crystal; space group; case; functional; result
HgN2; C2/m; -; HSE; calculated minimum direct band gap 1.771 eV
RbZn2Br5; C2, No. 5; fixed RbZn2I5 cell; HSE; calculated minimum direct band gap 4.686 eV
HgGa4P4Se; R3m, No. 160; +0.75% (0001) biaxial strain; optB86b-vdW; calculated minimum direct band gap 0.650 eV
Zn3MoO6; R3, No. 146; -1% (0001) biaxial strain; r²SCAN; calculated minimum direct band gap 2.083 eV
CaSc2O4; Cmcm, No. 63; -; r²SCAN; calculated minimum direct band gap 3.500 eV
LiZnSBr; P3m1, No. 156; fixed LiCdSBr cell; r²SCAN; calculated minimum direct band gap 2.305 eV
Al4CO4; Cmc21; -1% uniaxial strain along [100]; HSE; "calculated minimum direct band gap 5.374 eV; median photon energy of the optical transitions 10.93 eV; strain energy per atom 0.931 meV per atom; σ (uniaxial, tension positive) -2.329 GPa"
LiZnSb; F-43m, No. 216; -; GW (G0W0@PBE); calculated minimum direct band gap 1.461 eV